Simulation summary

r²SCAN run on La2AuAl in P4/mmm finished: lanthanum electric field gradient (Vzz) = -3.47 ×10²¹ V/m², La quadrupolar asymmetry parameter ηQ = 0.00, magnitude of e²qQ/h at the La site = 17.3 MHz, highest pure quadrupole resonance frequency of lanthanum = 3.70 MHz, aluminum electric field gradient (Vzz) = -1.77 ×10²¹ V/m², Al quadrupolar asymmetry parameter ηQ = 0.00